First-principles data

[r2SCAN meta-GGA] Bi4MgO9 (P2/c): total spin moment per formula unit = 0.00 μB
[r2SCAN+rVV10] Y4CoAl3W4O24 (P1): total spin moment per formula unit = 0.00 μB
[HISS] MnNbSe3 (P21/m): total spin moment per formula unit = 0.20 μB
[r2SCAN+rVV10] Pb(OH)2 (P31m): total spin moment per formula unit = 0.00 μB
[HSEsol] SrMgZnN2 (Pnma): total spin moment per formula unit = 0.00 μB
[r2SCAN+rVV10] CuBe2GaTe4 (I-4): total spin moment per formula unit = 0.00 μB
[rev-vdW-DF2] CaHBr (P4/nmm): total spin moment per formula unit = 0.00 μB
[r2SCAN meta-GGA] PdAlF7 (C2221): total spin moment per formula unit = 0.00 μB